Crystal  Space group  Theory  Unit-cell volume [Å³]  Number of atoms in the cell  Volume per atom [Å³]
Nb3Mn3C  I41md  DFT-r2SCAN  801.9  56  14.32